According to DFT-r2SCAN, GaSi2As in Pmn2_1 has a net magnetic moment μ of 0.0 μ_B/atom.
At the r²SCAN shifted to the HSE06 gap + SOC level, LiAuF2 in R-3m shows a calculated absorption onset relative to the band gap of 1.16 eV, an energy at which direct absorption first reaches 10 per micrometre of 3.25 eV, an α_direct at λ = 589 nm of 0.00 per μm and an ideal solar cell efficiency η (thickness L = 0.5 μm, direct absorption) of 1.5 %.
At the r²SCAN+rVV10 level, SrBiAs in Cmcm shows a strontium electric field gradient (Vzz) of -0.68 ×10²¹ V/m², an asymmetry parameter η of the Sr EFG tensor of 0.88, an abs(CQ) for Sr of 4.99 MHz, a highest Sr NQR frequency of 0.777 MHz, a bismuth electric field gradient (Vzz) of -87.5 ×10²¹ V/m² and an asymmetry parameter η of the Bi EFG tensor of 0.03.
At the TM level, VNi5 in P4/mmm shows a net magnetic moment μ of 0.4 μ_B/atom.
At the DFT-r2SCAN level, alpha-zirconium oxide phosphate in C2/m (at a temperature of 600 K) shows a median free path of the heat carriers of 11 nm, a median vg of heat-carrying phonons of 3.1 km/s and a median heat-carrier lifetime of 3.1 ps.
According to r²SCAN + SOC, conduction-band electrons in DyCuPb in P6_3mc (remark: The undoped crystal's own electrons and holes change the coefficient by 10 μV/K or more up to 10²¹ per cm³ at 300 K, up to 10²¹ at 600 K and up to 10²¹ at 900 K, and the second set's often at heavier doping and lower temperature too. Those values hang on the overlap, and on giving electrons and holes the same relaxation time. r2SCAN can close a real gap. In the DFT code and without spin-orbit coupling, HSE06 gives these bands no gap) has a Seebeck coefficient at 900 K and a carrier concentration of 1e+18 cm⁻³ of -34 μV/K, a Seebeck coefficient at 900 K and a carrier concentration of 1e+19 cm⁻³ of -34 μV/K, a Seebeck coefficient at 900 K and a carrier concentration of 1e+20 cm⁻³ of -36 μV/K and a Seebeck coefficient at 900 K and a carrier concentration of 1e+21 cm⁻³ of -41 μV/K.
According to DFT-r2SCAN, ScTiPt2 in Cm has a ρ of 11.64 g/cc, an energy above the lowest-energy combination of other phases of 7 meV atom⁻¹ and an electronic DOS g(EF) of 0.35 per eV per atom.
According to DFT-r2SCAN, a LaIrGe2(001) slab in Cmcm (d_slab = 8.7 Å) has a surface formation energy of 1.1 J/m^2.
At the DFT (LDA) level, tantalum phosphide in I4_1md (-3% (100) biaxial strain) shows an atomic volume of 15 Å3/atom.
According to r²SCAN+rVV10, La4As2PTe in P2/m has a calculated energy gap including spin-orbit interaction of 0.00 eV.
According to DFT-r2SCAN, an AgPbSeF(101) slab in P4/nmm (d_slab = 11.2 Å) has a surface ionization potential of 5.2 eV.
At the r²SCAN + SOC level, holes in BaSeF6 in R-3m shows a largest ratio of power factor to scattering time at 300 K of 16 ×10¹⁰ W/(m K² s), a largest ratio of power factor to scattering time at 600 K of 31 ×10¹⁰ W/(m K² s) and a largest ratio of power factor to scattering time at 900 K of 34 ×10¹⁰ W/(m K² s).
At the DFT-HSE06 level, Y2Au2Pb in P4_2/mnm shows a calculated band gap Eg of 0.0 eV.
At the r²SCAN+rVV10 level, C14H11Br2Cu2N5 in P-1 shows a n(Cu 3d) per atom summed over filled states of 9.8, a barycentre of the filled part of the Cu 3d band referenced to the valence band edge Ev of -1.22 eV, a n(C 2p) per atom summed over filled states of 2.4, a barycentre of the filled part of the C 2p band referenced to the valence band edge Ev of -6.51 eV, a n(N 2p) per atom summed over filled states of 3.4 and a barycentre of the filled part of the N 2p band referenced to the valence band edge Ev of -5.88 eV.
At the r²SCAN+rVV10 level, NaCa2SbCl8 in P2/m shows a me* along [101] of 0.35 m₀ and a me* at 2° from [10−1] of 11 m₀.
According to DFT-r2SCAN, RaLu2F8 in C2/m has an atomic volume of 14 Å3/atom.